First-principles data

formula & symmetry & theory & remark & result \\
\hline
CoPtSr$_{2}$Si$_{2}$ & P$\bar{4}$m2 & MACE-MPA-0 (machine-learned potential) & doubtful: it relaxed to a cell whose proportions differ from the given one's by over 8% & cell volume 141.8 Å³; number of atoms in the cell 6 \\
Ta$_{2}$Ti$_{7}$MnO$_{20}$ & Cmmm & r2SCAN+U & - & cell volume 650.4 Å³; number of atoms in the cell 60; volume per atom 10.84 Å³ \\
NiBi$_{2}$O$_{6}$ & P321 & r2SCAN+rVV10 & - & unit cell volume (27 atoms) 337.8 Å³ \\
TiGeO4 & I41md & r2SCAN & - & unit-cell volume (Z = 4) 237.6 Å³ \\